Calculated properties

compound; symmetry; theory; result
Al2Mn2V3; R-3m, #166; r²SCAN; "V–Mn nearest-neighbor distance 2.49 Å; Mn–Al nearest-neighbor distance 2.57 Å"
Ti4CSb2P; P-3m1, #164; r²SCAN; "Ti–C nearest-neighbor distance 2.23 Å; Ti–P nearest-neighbor distance 2.40 Å; Ti–Sb nearest-neighbor distance 2.81 Å"
CeCaTl2Se4; P2/m, #10; r2SCAN+rVV10; "Ce–Se nearest-neighbor distance 2.82 Å; Ca–Se nearest-neighbor distance 2.95 Å; Tl–Se nearest-neighbor distance 3.23 Å"
In3La2Ba; P4/mmm, #123; r²SCAN; "La–In nearest-neighbor distance 3.39 Å; Ba–In nearest-neighbor distance 3.71 Å"
Rb4Hg2O; C2/m; r²SCAN; "Rb–O nearest-neighbor distance 2.70 Å; Hg–Hg nearest-neighbor distance 2.95 Å"
SrCa2PdPt8; R-3m; r²SCAN; "Pd–Pt nearest-neighbor distance 2.68 Å; Pt–Pt nearest-neighbor distance 2.69 Å; Ca–Pt nearest-neighbor distance 3.09 Å; Sr–Pt nearest-neighbor distance 3.13 Å"
CsCl-type TlLi; -; r²SCAN; Li–Tl nearest-neighbor distance 2.98 Å
Pu2LaNa3S6; C2/m, #12; r²SCAN; "Pu–S nearest-neighbor distance 2.81 Å; La–S nearest-neighbor distance 2.88 Å; Na–S nearest-neighbor distance 2.92 Å"
Co2FeMn; Imm2, #44; r²SCAN; "Co–Co nearest-neighbor distance 2.43 Å; Fe–Co nearest-neighbor distance 2.45 Å; Mn–Co nearest-neighbor distance 2.47 Å"
Na5SbO5; C2/c; r²SCAN; "Sb–O nearest-neighbor distance 1.92 Å; Na–O nearest-neighbor distance 2.28 Å"
Cu3Se2; R32, #155; r²SCAN; Cu–Se nearest-neighbor distance 2.45 Å
ordered Hf0.5Zr4.5Al; P4/mmm, #123; r²SCAN; "Zr–Zr nearest-neighbor distance 3.08 Å; Zr–Al nearest-neighbor distance 3.11 Å; Hf–Zr nearest-neighbor distance 3.13 Å"
ScNb6Sn6; P6/mmm; r²SCAN; "Nb–Nb nearest-neighbor distance 2.88 Å; Nb–Sn nearest-neighbor distance 2.91 Å; Sc–Sn nearest-neighbor distance 3.00 Å"
SrSiF; R-3m, #166; r²SCAN; "Sr–F nearest-neighbor distance 2.47 Å; Si–Si nearest-neighbor distance 2.49 Å"
lithium hexafluorozirconate; C2/c, #15; r²SCAN; "Li–F nearest-neighbor distance 1.84 Å; Zr–F nearest-neighbor distance 2.02 Å"
InZr2P3O12; R-3c, #167; r²SCAN; "P–O nearest-neighbor distance 1.53 Å; Zr–O nearest-neighbor distance 2.07 Å; In–O nearest-neighbor distance 2.90 Å"
ordered In0.75Ga0.25Sn; P4/mmm, #123; r²SCAN; "Ga–Sn nearest-neighbor distance 3.06 Å; In–Sn nearest-neighbor distance 3.29 Å"
Mn3FeCr8O16; Cm; r2SCAN+U; "Cr–O nearest-neighbor distance 1.99 Å; Fe–O nearest-neighbor distance 2.01 Å; Mn–O nearest-neighbor distance 2.03 Å"
MnCaAs2; P4/nmm, #129; r²SCAN; "Mn–As nearest-neighbor distance 2.53 Å; As–As nearest-neighbor distance 2.81 Å; Ca–As nearest-neighbor distance 3.06 Å"
SrAg2SnF8; P2/m; r²SCAN; "Sn–F nearest-neighbor distance 1.97 Å; Ag–F nearest-neighbor distance 2.37 Å; Sr–F nearest-neighbor distance 2.43 Å"
TaFeRhAl; F-43m; r²SCAN; "Fe–Al nearest-neighbor distance 2.63 Å; Ta–Fe nearest-neighbor distance 2.63 Å; Ta–Rh nearest-neighbor distance 2.63 Å"
Cr4RhIr3; Pmma; r²SCAN; "Cr–Ir nearest-neighbor distance 2.64 Å; Cr–Rh nearest-neighbor distance 2.65 Å"
Rb3SbH2; P-1, #2; r2SCAN+rVV10; "Sb–H nearest-neighbor distance 1.74 Å; Rb–H nearest-neighbor distance 2.92 Å"
C18H14Br4; P-1, #2; r2SCAN+rVV10; "C–H nearest-neighbor distance 1.08 Å; C–C nearest-neighbor distance 1.39 Å; C–Br nearest-neighbor distance 1.94 Å"